Computed values

CdAs2 [I4122], neutral Cd interstitial, 24-atom cell by r²SCAN => greatest distance moved by any host atom 0.314 angstrom
Li2TaNbO6 [R3], neutral O interstitial, 40-atom cell by PBEsol => greatest distance moved by any host atom 0.721 angstrom
ordered Al₀.₂₅In₀.₇₅P [P4̄3m], neutral Pᵢ, cell size N_atoms = 32 by PBEsol => greatest distance moved by any host atom 1.292 angstrom
ordered Sn₀.₁Ge₀.₉ [Cm], neutral Oᵢ, cell size N_atoms = 30 by PBEsol => greatest distance moved by any host atom 0.506 angstrom
Ga₂AlAsSb₂ [Cm], neutral Alᵢ, cell size N_atoms = 36 by PBE => greatest distance moved by any host atom 2.648 angstrom
stishovite (SiO2) [P42/mnm], neutral O interstitial, 24-atom cell by PBE => greatest distance moved by any host atom 0.579 angstrom
ordered Hf₀.₅Zr₀.₅Br₄ [P2], neutral Brᵢ, cell size N_atoms = 30 by PBE+D3(BJ) => greatest distance moved by any host atom 0.809 angstrom
ordered Sc₀.₅In₀.₅N [P4/mmm], neutral Oᵢ, cell size N_atoms = 32 by PBEsol => greatest distance moved by any host atom 0.519 angstrom
tungsten monoboride [C2/c], neutral V_B, cell size N_atoms = 32 by r²SCAN => greatest distance moved by any host atom 0.038 angstrom